Computed values

| Crystal | Space group | Theory | Result | observed |
|---|---|---|---|---|
| Y6ScMg22 | R3m | r2SCAN | theoretical density 2.55 g cm⁻³; energy above the lowest-energy combination of other phases 35 meV/atom; E_coh 2.34 eV/atom; Fermi-level density of states 0.70 per eV per atom | - |
| mullite-type Al5O6(BO3) | - | r2SCAN | theoretical density 2.94 g cm⁻³; energy above the lowest-energy combination of other phases -2 meV/atom; E_coh 6.51 eV/atom | density = 2.92 g/cm³ (ceramic, 99% dense) |
| monoclinic Cu1 Mg9 O10 | C2/m | r2SCAN | theoretical density 3.94 g cm⁻³ | - |
| hcp Co | P6_3/mmc | r2SCAN | theoretical density 9.21 g cm⁻³; energy above the lowest-energy combination of other phases 34 meV/atom; E_coh 4.70 eV/atom; Fermi-level density of states 0.79 per eV per atom | density = 8.9 g/cm³ (α, hcp, 293 K), cohesive energy = 439 kJ/mol (enthalpy of atomisation) |